We ran r²SCAN on Cd5SeS4 (space group R3m) and found that its r2SCAN λ_ep at a hole doping of 0.1 h⁺/atom is 0.17, its ω_log (r2SCAN, 0.1 holes/atom) is 7.9 meV, its anisotropic T_c at a doping of 0.1 holes per atom (r2SCAN) is 0.0 K and its superconducting T_c at 0.1 holes/atom (r2SCAN) is 0.0 K.